Calculated properties

With DFT-r2SCAN, we obtain for AlNi$_{7}$As$_{2}$ [I4/mmm] a plasma frequency of 4.39 eV, a rms Fermi velocity of 5.30 ×10⁵ m/s, a resistivity times mean free path of 14.3 ×10⁻¹⁶ Ω m², a lowest plasma frequency of 4.13 eV, a highest plasma frequency of 4.86 eV and a resistivity times mean free path along best axis of 12.6 ×10⁻¹⁶ Ω m².
With DFT-r2SCAN, we obtain for Ca2In8Al [P4/mmm] a shear modulus of 14.1 GPa, a Young's modulus of 38.1 GPa, a Poisson ratio of 0.35, a density of 6.02 g/cm³, a hydrostatic bulk modulus of 43.5 GPa and a universal anisotropy index of 0.28.